Calculated properties

At the DFT-HSE06 level, N on O's site in BiSnSbO6 [P312] shows an ε(-/0) − Ev of 1.16 eV and an Ec − ε(-/0) of 2.28 eV.
At the DFT-r2SCAN level, Sn4Pt4La3 [Immm, No. 71] shows a ΔHf of -1.0 eV/atom.
According to DFT-HSE06, Ca2BO3F [R-3c] has a calculated VBM–CBM gap of 5.1 eV.
According to r²SCAN+rVV10, UCdRb2Se4 [P2/m, No. 10] has a mean atomic volume of 30 Å^3/atom.
At the DFT-r2SCAN level, Ni3Fe3V2 [Pmmm, No. 47] shows a relative change in magnetic moment per unit volumetric strain, (dM/M)/(dV/V) of 1.53 and a bulk modulus of elasticity of 177 GPa.
At the DFT-r2SCAN level, KAuN4O12 [P21/c, No. 14] shows a ΔHf of -0.5 eV/atom.
At the DFT-r2SCAN level, ScSrO2 [P4/mmm, No. 123] shows a mean atomic volume of 15 Å^3/atom.
According to r²SCAN+U, La2CrSbO7 [Imma] has an elastic constant C11 of 301 GPa, an elastic constant C12 of 103 GPa, an elastic constant C13 of 124 GPa, an elastic constant C22 of 304 GPa, an elastic constant C23 of 121 GPa and an elastic constant C33 of 276 GPa.